{"compound": "tetragonal SnRhSbO6", "space_group": "P4_2nm", "method": "r²SCAN", "shear modulus [GPa]": 99.0, "tensile modulus [GPa]": 259, "Poisson coefficient": 0.31, "ρ [g/cc]": 7.07, "bulk modulus B [GPa]": 219, "universal anisotropy index A^U": 2.5}
{"compound": "Sr3BN3", "space_group": "P4/mmm", "method": "HSE06+SOC", "Seebeck coefficient S_a of the undoped material at 900 K [μV/K]": -23, "undoped thermopower at 900 K with ∇T along c [μV/K]": -835}
{"compound": "orthorhombic Ga2Ca3As4", "space_group": "Pnnm", "method": "r²SCAN", "electron effective mass [m_0]": 0.16}
{"compound": "trigonal NiPtPdTe6", "space_group": "P312", "method": "RPA@r2SCAN", "remark": "doubtful: it includes the strain energy of another functional's geometry", "formation energy from the elements [eV per atom]": -0.31}
{"compound": "rhombohedral SnPb4Te5", "space_group": "R-3m", "method": "HSE06 with spin-orbit coupling", "calculated energy gap [eV]": 0.12, "experiment": "Pb0.8Sn0.2Te (alloy, Fm-3m): band gap 0.21 eV (300 K, p-type, electrolyte contact, near-surface region, capacitance-voltage extrapolation)"}
{"compound": "monoclinic SnCd2Cs2Te4", "space_group": "C2/m", "system": "uniaxial strain ∥ [100]: -3%, transverse dimensions constant", "method": "r²SCAN", "softest optical mode frequency at q = 0 (negative if unstable) [cm^-1]": 27.48, "one-third of the trace of the high-frequency dielectric tensor": 7.188, "orientationally averaged refractive index in the long-wavelength limit": 2.681}
{"compound": "tetragonal AlGaBaTe4(100) surface", "space_group": "P4/nbm", "system": "terminated by 2 Te over BaGaAl, from the bulk band edges", "method": "HSE06", "E_vac − E_CBM [eV]": 4.14}
{"compound": "rhombohedral Zn4NaAsP2", "space_group": "R-3m", "method": "r2SCAN shifted to the HSE06 gap", "index of refraction at 589 nm for light polarized perpendicular to the c-axis": 4.08, "RI at 589 nm (along c)": 3.63}
{"compound": "CuP2", "space_group": "P21/c", "system": "temperature: 600, bands: hse06, carriers: holes, doping: 19", "method": "r2SCAN's bands fitted to HSE06's (with spin-orbit coupling)", "band-gap energy of the bands employed, from HSE06 with spin-orbit coupling (SOC) [eV]": 1.52}
{"compound": "monoclinic PdCoCl4", "space_group": "C2/c", "method": "r2SCAN+U+rVV10", "E_hull [meV/atom]": 49, "ρ [g/cc]": 3.81}
{"compound": "KYF4", "space_group": "P31", "method": "r2SCAN+SOC", "spin splitting ΔE_VB [meV]": 0.00, "spin-orbit-induced spin splitting in the conduction band [meV]": 0.00}
{"compound": "K3Pb2US6", "space_group": "C2/m", "method": "r2SCAN+rVV10", "U 5f orbital occupancy per atom": 2.8, "occupied U 5f band centre relative to the VBM [eV]": -0.76, "S 3p orbital occupancy per atom": 4.7, "occupied S 3p band centre relative to the VBM [eV]": -1.83}